Simulation summary

- tetragonal CaZnF₄ [#88]: r2SCAN+rVV10 unit cell volume (24 atoms) 298.8 Å³
- La2CoO4 [I4/mmm]: r2SCAN+U unit cell volume (Z = 2) 204.3 Å³
- tetragonal Ag₂GaAsSe₄ [#82]: PBEsol+D3 unit cell volume 414.4 Å³, number of atoms in the cell 16
- SrCaGe [Pnma]: r²SCAN unit cell volume (12 atoms) 371.8 Å³, volume per atom 30.98 Å³